DFT results

cubic K2YRuO6 [Fm-3m] by DFT-PBEsol → lowest optical phonon frequency at Γ (imaginary shown as negative) 102.3 1/cm, linear CTE α_avg (300 K) 6.054 ×10⁻⁶ K⁻¹, heat-capacity-weighted average of the mode Grüneisen parameters at room temperature 0.945, Cp (300 K) 206.8 J/(mol K), standard entropy at 298.15 K 232.3 J/(mol K)
Ni4Mg3In5 [P-43m] by PBEsol+DMFT → electronic heat capacity coefficient 22.02 mJ/(mol K²)
monoclinic Li6Mg3Tl [P21/m] by DFT-r2SCAN → energy above the convex hull 27 meV/atom, cohesion energy 1.78 eV per atom, electronic density of states at the Fermi level N(E_F) 0.35 per eV per atom, band value of the electronic specific heat coefficient 8.1 mJ/(mol K²), crystallographic density D_x 2.68 g cm⁻³, formation energy with SOC -0.125 eV per atom
hexagonal CeNiGa [P-62m] by DFT-r2SCAN → energy above the convex hull 0.0 meV/atom, cohesion energy 4.42 eV per atom, electronic density of states at the Fermi level N(E_F) 0.64 per eV per atom, band value of the electronic specific heat coefficient 4.53 mJ/(mol K²), crystallographic density D_x 8.29 g cm⁻³
monoclinic Al2WO5 [P21/c] by PET-MAD, harmonic, at constant volume, on a structure that the potential relaxed and DFT didn't → lattice specific heat C_v at 298 K (harmonic phonons, ML potential) 137.6 J/(mol K)
tetragonal BaMgGe [P4/nmm] by DFT-r2SCAN → phonon entropy at 50 K 16.5 J/(mol K), phonon entropy at 100 K 45.6 J/(mol K), phonon entropy at 200 K 88.5 J/(mol K), phonon entropy at 298 K 116.4 J/(mol K), phonon entropy at 600 K 167.7 J/(mol K), phonon entropy at 1000 K 205.5 J/(mol K)
monoclinic Ti10CuGa2Sb5 [Cm], element: Sb by r²SCAN+rVV10, harmonic, at constant volume → isochoric heat capacity at 298 K from r2SCAN harmonic lattice dynamics 416 J/(mol K)
LiCo2Si [Fm-3m] by PBEsol+DMFT → electronic heat capacity coefficient 4.748 mJ/(mol K²)
melt-quenched amorphous 63Ta2O5·24Al2O3·13La2O3 by r²SCAN+rVV10 (remark: a learned potential made the glass) → S_vib(300 K) 2.37 k_B per atom, phonon zero-point energy 73.6 meV/atom
orthorhombic Hf6MnPt2 [Amm2] by DFT-r2SCAN → energy above the convex hull 122 meV/atom, cohesion energy 6.34 eV per atom, electronic density of states at the Fermi level N(E_F) 0.99 per eV per atom, band value of the electronic specific heat coefficient 20.97 mJ/(mol K²), crystallographic density D_x 14.6 g cm⁻³, formation energy with SOC -0.480 eV per atom
monoclinic Tb5Br8 [C2/m] by r²SCAN+rVV10 → energy above the convex hull 61 meV/atom, electronic density of states at the Fermi level N(E_F) 0.32 per eV per atom, band value of the electronic specific heat coefficient 9.8 mJ/(mol K²), crystallographic density D_x 6.04 g cm⁻³, total magnetization excluding 4f moments 0.50 μB per formula unit
tetragonal CoNi12Li3 [P4/mmm] by PBEsol+DMFT → electronic heat capacity coefficient 222.1 mJ/(mol K²)
tetragonal Cs3MnF7 [P4/mbm] by r²SCAN+U → phonon entropy at 50 K 74 J/(mol K), phonon entropy at 100 K 163 J/(mol K), phonon entropy at 200 K 292 J/(mol K), phonon entropy at 298 K 382 J/(mol K), phonon entropy at 600 K 559 J/(mol K), phonon entropy at 1000 K 695 J/(mol K)
orthorhombic SrLaAgSe3 [Pnma] by r²SCAN+rVV10 → phonon entropy at 50 K 39.0 J/(mol K), phonon entropy at 100 K 105.6 J/(mol K), phonon entropy at 200 K 196.2 J/(mol K), phonon entropy at 298 K 253.8 J/(mol K), phonon entropy at 600 K 356.4 J/(mol K), phonon entropy at 1000 K 432.6 J/(mol K)
YSi2NbO8 [I-4m2] by PET-OMAD-S (machine-learned potential) → lowest optical phonon frequency at Γ (imaginary shown as negative) 115.9 1/cm, linear CTE α_avg (300 K) 2.771 ×10⁻⁶ K⁻¹, heat-capacity-weighted average of the mode Grüneisen parameters at room temperature 0.641, Cp (300 K) 204.4 J/(mol K), standard entropy at 298.15 K 178.6 J/(mol K)
cubic ScZr3O [Pm-3m] by DFT-PBEsol → lowest optical phonon frequency at Γ (imaginary shown as negative) 153.6 1/cm, linear CTE α_avg (300 K) 7.223 ×10⁻⁶ K⁻¹, heat-capacity-weighted average of the mode Grüneisen parameters at room temperature 1.287, Cp (300 K) 116.10 J/(mol K), standard entropy at 298.15 K 150.95 J/(mol K)
orthorhombic Hf4ZnC2 [Cmcm] by DFT-r2SCAN → energy above the convex hull 32 meV/atom, cohesion energy 6.74 eV per atom, electronic density of states at the Fermi level N(E_F) 0.38 per eV per atom, band value of the electronic specific heat coefficient 6.23 mJ/(mol K²), crystallographic density D_x 12.17 g cm⁻³, formation energy with SOC -0.721 eV per atom
FeNi6As [P4/mmm] by DFT-r2SCAN → energy above the convex hull 40 meV/atom, cohesion energy 4.55 eV per atom, electronic density of states at the Fermi level N(E_F) 0.77 per eV per atom, band value of the electronic specific heat coefficient 14.48 mJ/(mol K²), crystallographic density D_x 9.05 g cm⁻³
hexagonal Zn3GaAl3 [P63/m] by DFT-r2SCAN → energy above the convex hull 100 meV/atom, cohesion energy 2.48 eV per atom, electronic density of states at the Fermi level N(E_F) 0.33 per eV per atom, band value of the electronic specific heat coefficient 5.39 mJ/(mol K²), crystallographic density D_x 5.26 g cm⁻³
A15 V3Ir by PBEsol+DMFT → electronic heat capacity coefficient 8.164 mJ/(mol K²)
tetragonal Y2Rh3GaSi4 [P-4m2] by DFT-r2SCAN → energy above the convex hull 73 meV/atom, cohesion energy 5.56 eV per atom, electronic density of states at the Fermi level N(E_F) 0.40 per eV per atom, band value of the electronic specific heat coefficient 9.4 mJ/(mol K²), crystallographic density D_x 6.65 g cm⁻³
tetragonal Sr4BiSbO [I4mm] by r²SCAN+rVV10 → isochoric heat capacity C_V at T = 50 K 82.6 J/(mol K), isochoric heat capacity C_V at T = 100 K 131.6 J/(mol K), isochoric heat capacity C_V at T = 200 K 159.6 J/(mol K), isochoric heat capacity C_V at T = 298 K 167.3 J/(mol K), isochoric heat capacity C_V at T = 600 K 172.9 J/(mol K), isochoric heat capacity C_V at T = 1000 K 173.6 J/(mol K)
orthorhombic FeCoPt2 [Pmm2] by DFT-r2SCAN → energy above the convex hull 45 meV/atom, cohesion energy 5.44 eV per atom, electronic density of states at the Fermi level N(E_F) 0.45 per eV per atom, band value of the electronic specific heat coefficient 4.24 mJ/(mol K²), crystallographic density D_x 15.39 g cm⁻³, formation energy with SOC -0.235 eV per atom
trigonal Ni3In2 [P-3m1] by PBEsol+DMFT → electronic heat capacity coefficient 13.885 mJ/(mol K²)